{"formula": "SmSBr", "sg": "#59", "xc": "r²SCAN+rVV10", "hole density of states mass [m_e]": 1.8, "effective density of valence states at 300 K [per cm³]": 6e+19, "distance to the next valence band [eV]": 0.16}
{"formula": "ZrSnSe4", "sg": "#44", "xc": "r²SCAN+rVV10", "hole density of states mass [m_e]": 1.2, "effective density of valence states at 300 K [per cm³]": 3.2e+19, "distance to the next valence band [eV]": 0.51}
{"formula": "InGaSeS2", "sg": "#36", "xc": "r²SCAN+rVV10", "hole density of states mass [m_e]": 2.3, "effective density of valence states at 300 K [per cm³]": 8.5e+19, "distance to the next valence band [eV]": 0.17}